DFT results

Within DFT-PBE, NiRu$_2$ (P$\bar{6}$2m) is found to have a unit cell volume (Z = 2) of 77.39 Å³. CaRu2P2 (I4/mmm) was studied in DFT-PBEsol, where its unit-cell volume equals 156.5 Å³ and its number of formula units Z equals 2. cubic perovskite TaKO$_3$ was studied in DFT-r2SCAN, where its unit cell volume equals 63.79 Å³ and its number of formula units Z equals 1. Within DFT-PBEsol, RaBiSbO6 (C2) is found to have a unit cell volume of 309.1 Å³ and a number of formula units Z of 2. Within vdW-DF3-opt2, MgCs$_2$Ge$_3$Se$_8$ (P2$_1$2$_1$2$_1$) is found to have a cell volume V of 1701 Å³ and a number of formula units Z of 4. AlInZnSe$_4$ (I$\bar{4}$) was studied in MS1, where its cell volume V (14 atoms) equals 370.4 Å³ and its volume per atom equals 26.46 Å³. USi$_3$ (Pm$\bar{3}$m) was studied in PBE0, where its conventional cell volume equals 64.80 Å³ and its number of formula units Z equals 1. Within DFT-PBEsol, MgPb2SnTe4 (P2/m) is found to have a volume of the conventional unit cell (8 atoms) of 247.7 Å³. Within DFT-r2SCAN, Sc4Mg3Bi (C2/m) is found to have a cell volume V of 375.0 Å³, a number of formula units Z of 2 and a volume per atom of 23.44 Å³. Within DFT-r2SCAN, Hf3TaC4 (Pmmm) is found to have a unit cell volume of 96.69 Å³ and a number of formula units Z of 1. CoAlB$_2$O$_6$ (R$\bar{3}$) was studied in DFT-PBE, where its conventional cell volume (hexagonal axes) equals 243.6 Å³ and its number of atoms in the cell equals 30. Tl$_2$Zn (I4/mcm) was studied in DFT-HSE06, where its cell volume equals 304.6 Å³ and its number of atoms in the cell equals 12. NiZrSe2 (P3m1) was studied in DFT-r2SCAN, where its unit cell volume (Z = 1) equals 91.04 Å³. Within r2SCAN+U, CoGeTeO$_6$ (P$\bar{4}$2$_1$m) is found to have a conventional cell volume (18 atoms) of 189.2 Å³. Within r2SCAN+D4+SOC, In$_2$S (Cmcm) is found to have a unit cell volume of 291.3 Å³ and a number of formula units Z of 4. Within DFT-r2SCAN, AlGa$_2$In$_3$Sb$_6$ (P$\bar{4}$m2) is found to have a cell volume of 384.1 Å³, a number of atoms in the cell of 12 and a volume per atom of 32.01 Å³.